With HSE06 hybrid DFT, we obtain for thallium niobate (R3m) a unit cell volume (hexagonal axes, 15 atoms) of 208.5 Å³.
Calculations on K3Be2H7 (C2) with DFT (PBE) yield a volume of the unit cell (Z = 2) of 355.7 Å³ and a volume per atom of 14.82 Å³.
Calculations on HfFePtAl (F-43m) with r2SCAN meta-GGA yield a conventional cell volume (Z = 4) of 244.3 Å³.
With PBE+U, we obtain for Na3Ag3CoO4 (P6_3mc) a cell volume (Z = 2) of 315.3 Å³.
With DFT (PBEsol), we obtain for ZrCoSn (P-62m) a volume of the unit cell (9 atoms) of 153.3 Å³.
Calculations on K2NaI3 (Immm) with vdW-DF yield a cell volume of 509.0 Å³, a number of formula units Z of 2 and a volume per atom of 42.42 Å³.
With r2SCAN meta-GGA, we obtain for TiNb6In (Pm-3) a unit cell volume of 146.6 Å³ and a number of atoms in the cell of 8.
With PET-OMat-S (machine-learned potential), we obtain for Ba2AuAs (Fm-3m) a cell volume of 524.7 Å³ and a number of atoms in the cell of 16.
With r2SCAN meta-GGA, we obtain for La2Cd2(CN2)5 (C2/m) a conventional cell volume of 544.2 Å³ and a number of atoms in the cell of 38.
With rev-vdW-DF2, we obtain for antimony arsenide (R3m) a volume of the conventional unit cell (hexagonal axes, 6 atoms) of 158.0 Å³.
With r2SCAN meta-GGA, we obtain for Hf3TiO8 (Cmmm) a unit-cell volume of 249.7 Å³ and a number of formula units Z of 2.
Calculations on CuSi2P3 (Cc) with r2SCAN meta-GGA yield a cell volume of 427.9 Å³ and a number of formula units Z of 4.